DFT results

Formula  Functional  Nearest-neighbour Cu–Se distance [Å]  Nearest-neighbour Ba–Se distance [Å]
orthorhombic BaCu2Se2  r2SCAN  2.45  3.20